Simulation summary

compound	symmetry	functional	remark	result
Zn2GeO4	I-42d	r2SCAN	-	magnetic moment 0.00 μB per formula unit
(NO2)Zr2(AsO4)F6	I41md	r2SCAN	-	magnetic moment per formula unit 0.00 μB
Ho2NiAu2Sb2	P-4m2, tetragonal	PBEsol	4f moments left out	total magnetic moment per formula unit 0.00 μ_B
Ru$_5$V$_2$Si	Pbam, #55	r2SCAN	-	net magnetic moment 0.00 μB/formula unit